First-principles data

## SnAl2Sr3O9 (space group P-3m1)
r²SCAN results
magnetization: 0.13 T
spin polarization at the Fermi level: -89 %